Calculated properties

monoclinic BiIrO4 (C2/c) | r²SCAN | energy above hull (E_hull) 7 meV per atom | cohesive energy 4.50 eV/atom | density of states at the Fermi energy 0.28 per eV per atom | γ_bare 3.96 mJ/(mol K²) | mass density 10.45 g/cm³ | formation enthalpy with spin-orbit coupling -0.982 eV/atom
monoclinic La8InGa2 (C2/m) | r²SCAN | energy above hull (E_hull) 74 meV per atom | cohesive energy 3.94 eV/atom | density of states at the Fermi energy 0.84 per eV per atom | γ_bare 21.8 mJ/(mol K²) | mass density 6.34 g/cm³
Ni2MnTe6 (C2/m) | r2SCAN+rVV10 | energy above hull (E_hull) 37 meV per atom | cohesive energy 3.41 eV/atom | density of states at the Fermi energy 0.51 per eV per atom | γ_bare 10.80 mJ/(mol K²) | mass density 6.97 g/cm³ | formation enthalpy with spin-orbit coupling -0.266 eV/atom
tetragonal IrPdZnAl (P4mm) | r²SCAN | energy above hull (E_hull) 76 meV per atom | cohesive energy 4.81 eV/atom | density of states at the Fermi energy 0.21 per eV per atom | γ_bare 1.96 mJ/(mol K²) | mass density 11.85 g/cm³ | formation enthalpy with spin-orbit coupling -0.726 eV/atom